First-principles data

r2SCAN meta-GGA run on Cd3SiO5 (space group P4/nmm) finished: unit-cell volume (Z = 2) = 232.9 Å³
HSE06 hybrid DFT run on KO (space group Cmce) finished: cell volume V (16 atoms) = 305.6 Å³